r2SCAN predicts that La2Pd2Al (P4/mbm) has a permittivity at 633 nm (ε1) of -4.2 and a permittivity at 633 nm (ε2) of 18.
mBJ predicts that the tin silicide SnSi$_{5}$ (#119) has a calculated smallest direct gap of 0.910 eV.
r2SCAN gives Ca5Hg3 (I4/mcm) a formation energy of -0.48 eV/atom. In experiments on it, the formation enthalpy is -0.467 eV/atom (298 K, Knudsen effusion mass spectrometry).
r2SCAN gives intermetallic V$_{3}$WIr$_{6}$ (#11) a net magnetic moment of 0.00 μB/atom.